Ag(001)–TeO2(100) interface by r2SCAN+rVV10 → interface distance d_int 2.25 Å
Sn2FeSr3O9 (P-3m1) by r2SCAN+U → Fe 3d orbital occupancy per atom 5.6, Fe 3d-band center vs. EF (occupied states) -5.92 eV, Sn 5s orbital occupancy per atom 0.6, Sn 5s-band center vs. EF (occupied states) -7.29 eV, Sn 5p orbital occupancy per atom 0.9, Sn 5p-band center vs. EF (occupied states) -4.46 eV
rubidium chromate (Pnma), (100) surface, outermost layer Rb, subsurface O, from the bulk band edges by DFT-r2SCAN → VBM depth below vacuum 5.83 eV
La6Sb2AsTe3 (C2/m) by r2SCAN+rVV10 → absolute value of the nuclear quadrupole coupling constant of arsenic 8.67 MHz, position of the highest-frequency peak in the arsenic NQR spectrum 4.79 MHz
Co3IrGeSi3 (R3) by DFT-PBEsol → minimum optical phonon frequency ω_min at the Γ point (imaginary modes negative) 137.7 cm⁻¹
Pt(110) (Fm-3m)/PdGa(110) (P213) by r2SCAN+rVV10 → interfacial work of separation 4.27 J/m2, minimum distance across the interface d_min 2.49 Å, contact potential difference 1.04 eV
SnGa3Y2 (Pmm2) by DFT-r2SCAN → unscreened Drude plasma energy 4.29 eV, lowest bare plasma energy over all polarisations 3.76 eV, ħω of the lowest plasmon 14.02 eV, −ε′/ε″ (633 nm) 0.02, solar absorptivity of the opaque material 46 %, visible transmittance T_vis at a film thickness of 10 nm 19 %
1T-TiTe2 (P-3m1) by HSE06+D3 → net magnetization 0.00 Bohr magnetons per atom